When Mg3MnS4 [P-43m, no. 215] is calculated with r2SCAN, with HSE06's ε∞, the maximum electromechanical coupling coefficient k_t² is 1.7 %, the maximum longitudinal piezoelectric voltage coefficient is 86.4 mV m/N, the largest ratio of the squared effective piezoelectric coefficient e31,f to the absolute permittivity is 1.4 GPa and the highest piezoelectric coupling k² for thickness-shear vibration is 4.1 %.